First-principles data

r²SCAN gives Co1 Ge1 Hf1 in Pnma, no. 62 a net magnetization of 0.3 Bohr magnetons per atom.
r²SCAN gives S8 Ti5 in C2/m, no. 12 a net magnetization of 0.0 Bohr magnetons per atom.
HSEsol predicts that lanthanum hafnate pyrochlore has a net magnetization of 0.0 Bohr magnetons per atom.
PBEsol predicts that Si1 Ti1 V2 in P4_2/mmc, no. 131 has a net magnetization of 0.0 Bohr magnetons per atom.
r²SCAN+U predicts that FePtSbO6 in P-31c has a net magnetization of 0.0 Bohr magnetons per atom.
WC predicts that O9 Pb3 Ru1 Ti1 Zr1 in Amm2, no. 38 (+2.4% biaxial strain in the (100) plane, other dimensions held) has a net magnetization of 0.1 Bohr magnetons per atom.
r²SCAN+D4 predicts that Pr7O8Te2 in P-4m2 (remark: 4f moments left out) has a net magnetization of 0.0 Bohr magnetons per atom.
r²SCAN+U+rVV10 gives Cl7 Na1 Ti2 in P2_1/m, no. 11 a net magnetization of 0.0 Bohr magnetons per atom.
r²SCAN predicts that Mn1 Mo1 P2 in P6_3/mmc, no. 194 has a net magnetization of 0.0 Bohr magnetons per atom.
r²SCAN+U+rVV10 gives Fe2 I8 U1 in C2/m, no. 12 a net magnetization of 0.0 Bohr magnetons per atom.
r²SCAN gives Cu1 Ni2 S2 Se1 in Cmc2_1, no. 36 a net magnetization of 0.0 Bohr magnetons per atom.
r²SCAN predicts that Gd3 Pt4 in R-3, no. 148 has a net magnetization of 3.1 Bohr magnetons per atom.
r²SCAN predicts that RbPbCuF6 in Imma has a net magnetization of 0.0 Bohr magnetons per atom.
LDA predicts that Pt1 Sn1 Te6 V1 in Cm, no. 8 has a net magnetization of 0.2 Bohr magnetons per atom.